Formula & Symmetry & Case & measured & Theory & Result \\
\hline
Zr3Co3Ga3H2 & P-62m, hexagonal & - & - & r²SCAN & largest atomic moment 1.01 μB; magnetisation 0.07 T; size of the spin polarisation at Fermi level 15 %; lead of parallel spins over the best other order 9 meV per magnetic atom \\
Pb2(SO4)(S2O3) & Cm, monoclinic & - & - & PBE & volume 18.3 Å³/atom \\
SrHfSeS2 & Pnma, orthorhombic & - & - & r2SCAN+rVV10 & volume 23.6 Å³/atom \\
Pd2AgH2 & P-3m1 & - & - & PBEsol with the coupling to phonons & Sommerfeld coefficient γ 3.77 mJ/(mol K²) \\
chalcopyrite zinc silicon arsenide & I-42d, tetragonal & - & formation enthalpy -92.9 kJ/mol & r2SCAN+rVV10 & formation energy -0.27 eV/atom \\
ScAl3N4 & Pm-3m & - & - & LDA & computed band gap 1.86 eV \\
NaLiNb2O6 & R3, rhombohedral & - & - & r²SCAN & computed band gap 3.61 eV \\
Li2PbO2 & Imm2 & - & - & r²SCAN & magnetic moment 0.00 μB/atom \\
AgMnSbBr6 & P312, trigonal & - & - & r2SCAN+U+rVV10 & formation energy -0.80 eV/atom \\
double perovskite Ba2YBiO6 & Fm-3m, cubic & - & - & r²SCAN & formation energy -2.67 eV/atom \\
cubic aluminum arsenide & - & -0.8% biaxial strain in the (110) plane & unstrained AlAs (F-43m): longitudinal speed of sound 5.7 km/s (approximate, derived from GaAs/AlAs superlattice line frequencies with elastic model, along growth axis, Raman folded acoustic phonons); unstrained AlAs (cubic, F-43m): Debye temperature 417 K (300 K); unstrained AlAs (zincblende, F-43m): Poisson's ratio 0.3 & PBEsol & Poisson's ratio (Hill average) 0.275; longitudinal speed of sound in a polycrystal 5.863 km/s; transverse speed of sound in a polycrystal 3.267 km/s; elastic Debye temperature 383.2 K \\
Ge2P2S6 & Pc & - & - & a fit to the RPA's screening (on r2SCAN's bands) & inverse range of the screening 1.24 Å⁻¹ \\